First-principles data

crystal, space group, case, functional, remark, result
Ba2Ca2Zn3As3F5, No. 129, (001) surface, DFT (r2SCAN), -, specific surface energy 0.57 J m⁻²
lanthanum lutetium oxide LaLuO2, No. 166, -, r2SCAN+rVV10, -, shear modulus of elasticity 100 GPa; modulus of elasticity 242 GPa
magnesium hafnium oxide MgHf2O5, No. 63, at T = 600 K, DFT (r2SCAN), -, a-axis phonon thermal conductivity κ_ph 6.0 W/(m·K); κ_L along b 4.3 W/(m·K); lattice thermal conductivity κ_l in the c direction 5.4 W/(m·K)
silver gold oxide AgAuO2, No. 47, -, hybrid DFT (HSE06), doubtful: it includes the strain energy of another functional's geometry, formation enthalpy 0.03 eV/atom
Fe-Rh-Pd compound FeRh5Pd2, No. 139, -, DFT (r2SCAN), -, electric field gradient (EFG) V_zz at iron nuclei -1.09 ×10²¹ V/m²; quadrupole asymmetry parameter for iron 0.00; electric field gradient (EFG) V_zz at palladium nuclei 1.07 ×10²¹ V/m²; quadrupole asymmetry parameter for palladium 0.00; absolute value of the nuclear quadrupole coupling constant of palladium 17.1 MHz; highest zero-field quadrupole resonance frequency of the Pd nuclei 5.12 MHz
lanthanum rhodium carbide LaRh3C, No. 221, -, DFT (r2SCAN), -, interband ε_2 at 3 eV 16; interband ε_2 at 5 eV 13
PbB5O7F3, No. 36, -, DFT (r2SCAN), signs depend on the cell's orientation, optical-phonon contribution to the Pockels tensor element r51 1.32 pm/V; optical-phonon contribution to the Pockels tensor element r13 1.25 pm/V; optical-phonon contribution to the Pockels tensor element r33 -0.72 pm/V; optical-phonon contribution to the Pockels tensor element r42 -0.21 pm/V; optical-phonon contribution to the Pockels tensor element r23 0.69 pm/V
francium zinc fluoride Fr2ZnF5, No. 123, -, DFT (r2SCAN), -, E above hull 0.0 meV per atom; volumetric mass density 5.55 g/cm3; formation enthalpy with spin-orbit coupling -2.502 eV/atom